DFT results

Calculations on K4ThO4 (space group C2/m) with HSE03 yield a unit cell volume of 379.8 Å³ and a number of atoms in the cell of 18.
Calculations on C₂₆H₃₄N₂O₄ (space group P1) with r2SCAN+rVV10 yield a cell volume (66 atoms) of 567.6 Å³.
Calculations on Au₄Pd₄Mg (space group I4/mmm) with r²SCAN yield a unit cell volume of 290.5 Å³ and a number of atoms in the cell of 18.
Calculations on Mo₂WS₆ (space group Cm) with rVV10 yield a cell volume V (Z = 2) of 333.1 Å³ and a volume per atom of 18.50 Å³.